Simulation summary

K2GeAs2 (No. 72) by ensemble Monte Carlo (on r2SCAN's valleys corrected by HSE06) (remark: with couplings borrowed from higher states, still rising where the simulation ends) -> peak electron drift velocity 0.16 10⁷ cm/s
BiRb2Cs4As (No. 187) by HSE06 -> computed Eg^dir 0.64 eV, computed band gap including spin-orbit coupling 0.17 eV, computed SOC-corrected minimum direct gap 0.29 eV